Calculated properties

crystal  space group  theory  result
hexagonal YPd4B  P6/mmm, no. 191  PBEsol  unit cell volume (Z = 2) 186.5 Å³; volume per atom 15.54 Å³
tetragonal Ag2TeF6  P42/mnm, no. 136  r2SCAN  volume of the conventional unit cell (18 atoms) 308.9 Å³
SC16 gallium arsenide  -  Tersoff (force field)  cell volume (Z = 8) 327.8 Å³
NiSn3  P63/m  PET-OMat-S (machine-learned potential)  conventional cell volume (8 atoms) 182.5 Å³; volume per atom 22.82 Å³